Simulation summary

Formula & Symmetry & System & Functional & Refractive index at 589 nm, if that lies below the direct gap & Birefringence at 589 nm, if that lies below the direct gap \\
\hline
Sc(C$_{2}$H$_{3}$O$_{3}$N$_{2}$)(OH)F & P2$_{1}$ & gap: HSE06, wavelength: 589, thickness: 500 & r2SCAN with independent particles and HSE06's gap, at 589 nm & 1.64 & 0.188 \\